First-principles data

With DFT-r2SCAN, we obtain for ZrTi2Co (Pnma) a density ρ of 6.02 g cm⁻³, an E_hull (compound itself excluded from the hull) of 92 meV/atom, a cohesive energy (E_coh) of 5.06 eV per atom and a density of states at the Fermi level of 1.44 per eV per atom.
With r²SCAN+rVV10, we obtain for Ni2OH2 (P1, No. 1) a density ρ of 4.57 g cm⁻³, an E_hull (compound itself excluded from the hull) of 55 meV/atom, a cohesive energy (E_coh) of 4.05 eV per atom and a density of states at the Fermi level of 0.46 per eV per atom.
With r²SCAN+rVV10, we obtain for amorphous 76.5HfO2–12.3Ta2O5–11.1La2O3 (mol%) (remark: a learned potential made the glass) a density ρ of 8.668 g cm⁻³, a modulus of elasticity of 125.315 GPa, a ⟨CN_cation⟩ of 6.622, a mean bond length ⟨d⟩ of 2.173 Å and a formation energy of -3.608 eV per atom.
Calculations on CaAu2 (Imma, No. 74) with DFT-PBEsol yield a density ρ of 11.05 g cm⁻³ and a density of states at the Fermi level of 0.31 per eV per atom.
With DFT-r2SCAN, we obtain for CoPd3Ge4 (Pm, No. 6) a density ρ of 9.04 g cm⁻³, a cohesive energy (E_coh) of 4.39 eV per atom and a density of states at the Fermi level of 0.278 per eV per atom.
Calculations on amorphous 38.5ZnO–37.3SnO2–18In2O3–6.2Ga2O3 (mol%) with r²SCAN+rVV10 (remark: a learned potential made the glass) yield a density ρ of 6.39 g cm⁻³.
With DFT-HSE06, we obtain for CaMgSbH (P-6m2, No. 187) a density ρ of 3.747 g cm⁻³, a mean nearest-neighbor separation of 2.446 Å, a lattice parameter a of 4.669 Å, a unit-cell parameter c of 4.394 Å and a mean nearest-neighbour distance of Mg of 2.197 Å.
Calculations on LaBi3Ni4O12 (P1, No. 1) with r²SCAN+U+rVV10 yield a density ρ of 8.50 g cm⁻³ and an E_hull (compound itself excluded from the hull) of 29 meV/atom.
With DFT-PBEsol, we obtain for chromium monocarbide (I41/amd, No. 141) (remark: doubtful: the cell's symmetry or starting geometry may have kept it from a lower structure) a density ρ of 6.877 g cm⁻³, a mean nearest-neighbor separation of 1.946 Å, a lattice parameter a of 2.932 Å, a unit-cell parameter c of 14.38 Å and a ⟨dNN⟩ (C site, 2-fold coordination) of 1.849 Å.
With DFT-HSE06, we obtain for indium sulphide (Pbcn, No. 60) a density ρ of 5.050 g cm⁻³, a mean nearest-neighbor separation of 2.575 Å, a lattice parameter a of 9.636 Å, a length of lattice vector b of 6.587 Å, a unit-cell parameter c of 6.753 Å and a ⟨dNN⟩ (In site, 6-fold coordination) of 2.640 Å. In the lab, In2S3 (I41/amd) shows a density of 4.63 g/cm³.
Calculations on 1H-CaAlSi with DFT-r2SCAN yield a density ρ of 2.36 g cm⁻³, an E_hull (compound itself excluded from the hull) of -3 meV/atom, a cohesive energy (E_coh) of 3.89 eV per atom and a density of states at the Fermi level of 0.32 per eV per atom.
With DFT-HSE06, we obtain for Ba2Sr2Al2TaNbO12 (Pmmm, No. 47) a density ρ of 6.62 g cm⁻³ and an E_hull (compound itself excluded from the hull) of 22 meV/atom.
With DFT-r2SCAN, we obtain for YCoRuGa2 (I-4m2) a density ρ of 7.57 g cm⁻³.
With r²SCAN+rVV10, we obtain for amorphous 61SiO2–39ZrO2 (mol%) (remark: a learned potential made the glass) a density ρ of 3.358 g cm⁻³, a modulus of elasticity of 75.871 GPa, a ⟨CN_cation⟩ of 4.715, a mean bond length ⟨d⟩ of 1.856 Å and a formation energy of -3.195 eV per atom.
Calculations on NbSi (Cmcm, No. 63) (treated as non-magnetic) with DFT-r2SCAN yield a density ρ of 6.55 g cm⁻³, a cohesive energy (E_coh) of 6.16 eV per atom and a density of states at the Fermi level of 0.513 per eV per atom.
Calculations on Mg5B2 (Cmmm, No. 65) with DFT-r2SCAN yield a density ρ of 2.03 g cm⁻³, an E_hull (compound itself excluded from the hull) of 113 meV/atom, a cohesive energy (E_coh) of 2.96 eV per atom and a density of states at the Fermi level of 0.25 per eV per atom.